Calculated properties

Re-Al compound Re2Al in No. 139 by PET-OMat (a learned potential that was trained on PBE), at its own relaxed structure and not DFT's -> volume of the conventional unit cell (6 atoms) 86.88 Å³
SrCu3Al2 in Pnma by DFT (r2SCAN) -> conventional cell volume 428.9 Å³, number of formula units Z 4
rock salt BaTe by DFT (LDA) -> cell volume V 322.4 Å³, number of formula units Z 4
zirconium beryllium tin arsenide ZrBe8Sn7As16 in No. 82 by r2SCANh -> conventional cell volume (Z = 2) 1418 Å³
Gd2ScInO in P4/mmm by SevenNet-l3i5 (machine-learned potential) (remark: not the ground state) -> unit cell volume 107.0 Å³, number of atoms in the cell 5
Ge2O6Zr in No. 60 by DFT (r2SCAN) -> unit cell volume 357.5 Å³, number of atoms in the cell 36
scandium rhodium hydride ScRh3H2 in No. 166 by DFT (r2SCAN) -> unit cell volume (hexagonal axes, Z = 3) 201.2 Å³
delafossite O2PdRh by DFT (r2SCAN) -> volume of the unit cell (hexagonal axes, Z = 3) 144.3 Å³